LaAgC2O6 in C2/c, (001) surface plane | DFT (r2SCAN) | surface energy: 0.5 J/m2
Ir3Co in Imm2, (100) surface, 8.1 Å film | DFT (PBEsol) | surface energy: 3.3 J/m2
Be2LiBO4 in Pc, (110) surface plane | DFT (r2SCAN) (remark: may be polar) | surface energy: 1.3 J/m2
Ta2Al2BeO9 in R-3c, (01-12) surface plane | DFT (r2SCAN) | surface energy: 1.4 J/m2
hafnium pyroarsenate (HfAs2O7) in C2, (100) surface plane | DFT (r2SCAN) | surface energy: 0.9 J/m2
TiInS2 in P63/mmc, (0001) surface plane | DFT (r2SCAN) (remark: perhaps lowered by a distortion) | surface energy: 0.3 J/m2
Sn4Co in Ccce, (010) surface plane, 23.0 Å thin film | DFT (PBEsol) | surface energy: 0.6 J/m2
Cd3O2S in Cmc21, (010) surface plane | DFT (r2SCAN) | surface energy: 0.7 J/m2